First-principles data

## GaMn2Ti (P4/mmm)
DFT (r2SCAN) results
magnetic moment: 3.54 μB per formula unit

## F10Ni3Sr2 (C2/m)
DFT (r2SCAN) results
magnetic moment: 0.00 μB per formula unit